First-principles data

Q: What does r2SCAN+D4 give for RbK₄CuSb₂ (R-3m)?
A: The mean electron effective mass is 0.22 electron masses.

Q: What does HSE06 hybrid DFT give for a Li interstitial (Liᵢ) in ferroelectric lithium metaniobate (R3c) (remark: further charges may be stable)?
A: The transition level above valence band (+1/0) is 4.42 eV and the transition level below conduction band (+1/0) is 0.70 eV.